Task: estimate the SevenNet-0 (machine-learned potential) result for Sn$_3$Ge$_4$Se$_4$Te$_3$ in R3m, rhombohedral.
Answer: volume of the conventional unit cell (hexagonal axes, Z = 3) 1177 Å³

Q: What does rev-vdW-DF2 give for HfZrSnTe6 in P3m1?
A: The volume of the conventional unit cell is 277.9 Å³ and the number of formula units Z is 1.

Task: estimate the r2SCAN+rVV10 result for K$_2$CaAs$_2$ in Immm, orthorhombic.
Answer: volume of the conventional unit cell (Z = 2) 302.9 Å³

Task: estimate the HSE result for MoW$_3$O$_{12}$ in P4, tetragonal.
Answer: volume of the conventional unit cell 219.7 Å³ and number of formula units Z 1

Task: estimate the LDA result for Kr in Fm-3m.
Answer: volume of the conventional unit cell (4 atoms) 151.1 Å³

Q: What does r²SCAN give for Lu$_2$CBr in P6$_3$/mmc, hexagonal?
A: The volume of the conventional unit cell (Z = 2) is 152.8 Å³.

Task: estimate the optPBE-vdW result for Mo4As3P in Pm.
Answer: volume of the conventional unit cell 130.5 Å³, number of formula units Z 1 and volume per atom 16.31 Å³

Q: What does r²SCAN give for Mg$_3$Cu$_2$In$_2$ in R-3m, rhombohedral?
A: The volume of the conventional unit cell (hexagonal axes) is 399.6 Å³, the number of formula units Z is 3 and the volume per atom is 19.03 Å³.

Q: What does r2SCAN+SOC give for PtIn$_4$Ga in P4/mmm, tetragonal?
A: The volume of the conventional unit cell is 138.0 Å³ and the number of atoms in the cell is 6.

Q: What does r²SCAN give for CaAg$_5$Ga$_2$ in Immm, orthorhombic?
A: The volume of the conventional unit cell (16 atoms) is 312.5 Å³.

Task: estimate the MACE-MPA-0 (machine-learned potential) result for Ti$_2$HfCN$_2$ in I4/mmm, tetragonal.
Answer: volume of the conventional unit cell (Z = 2) 126.9 Å³

Q: What does r²SCAN give for ThTiN$_3$ in Pbam, orthorhombic?
A: The volume of the conventional unit cell is 253.2 Å³ and the number of formula units Z is 4.

Q: What does r²SCAN give for Ti$_4$ON$_3$ in Pm-3m, cubic?
A: The volume of the conventional unit cell is 76.08 Å³ and the number of atoms in the cell is 8.

Task: estimate the r²SCAN result for Y$_3$IrGa$_3$Si$_2$ in P-62m, hexagonal.
Answer: volume of the conventional unit cell (9 atoms) 172.4 Å³

Q: What does GFN1-xTB (tight binding) give for rock-salt silver chloride in Fm-3m, cubic?
A: The volume of the conventional unit cell is 173.7 Å³, the number of atoms in the cell is 8 and the volume per atom is 21.72 Å³.

Task: estimate the GGA-PBEsol result for Sb$_4$SiSe$_4$S$_4$ in Imm2, orthorhombic.
Answer: volume of the conventional unit cell (Z = 2) 697.1 Å³

Q: What does GGA-PBE give for fcc Fe in Fm-3m (remark: not the ground state)?
A: The volume of the conventional unit cell (4 atoms) is 42.09 Å³.

Q: What does LDA give for Sc$_2$OS$_2$ in P4/nmm, tetragonal?
A: The volume of the conventional unit cell (Z = 2) is 162.3 Å³ and the volume per atom is 16.23 Å³.

Q: What does GGA-PBE give for Ho$_2$Co$_2$Si in Fdd2, orthorhombic?
A: The volume of the conventional unit cell (Z = 8) is 704.4 Å³.

Task: estimate the r²SCAN result for Bi$_4$In$_6$Ga$_6$O$_{21}$ in Cm, monoclinic.
Answer: volume of the conventional unit cell 1015 Å³ and number of atoms in the cell 74

Q: What does r2SCAN+U give for Sr23ZnNi24O72 in Cm?
A: The volume of the conventional unit cell (Z = 2) is 2892 Å³.

Task: estimate the GFN1-xTB (tight binding) result for Ge$_5$Si in I-4m2, tetragonal.
Answer: volume of the conventional unit cell 287.3 Å³, number of atoms in the cell 12 and volume per atom 23.94 Å³

Task: estimate the r²SCAN result for ScMo in P4/nmm, tetragonal.
Answer: volume of the conventional unit cell (Z = 2) 78.20 Å³

Q: What does r²SCAN give for Hf$_3$Rh$_2$Pd$_2$ in C2/m, monoclinic?
A: The volume of the conventional unit cell is 240.0 Å³ and the number of atoms in the cell is 14.